DFT results

## Sr3P14 in P2_1/c
DFT-r2SCAN results
cell volume V: 810.6 Å³
number of formula units Z: 2

## Ce3PuO8 in Cmmm
DFT-r2SCAN results
cell volume V (Z = 2): 319.9 Å³